Simulation summary

crystal	space group	system	functional	calculated bandgap energy [eV]
TlLaCu6O8	Fm-3m	-	r2SCAN+U	0.45
VS	I41md	-	M11-L	0.00
Nb3BrCl7	Cm	-	HSE06	0.99
hexagonal ScGaO3 (scandium gallium oxide)	P63/mmc, hexagonal	-	HSE06	4.71
orthorhombic V4Ni2P3 (vanadium nickel phosphide)	Amm2, orthorhombic	(010) slab, 20.9 Å film	r2SCAN	0.00
NbTaMo4	P3m1	-	HISS	0.00
rhombohedral AuLuSTe	R-3m, rhombohedral	-	vdW-DF-C09	0.23
Ca2PaPuO8	Cmmm	-	HSE06	2.48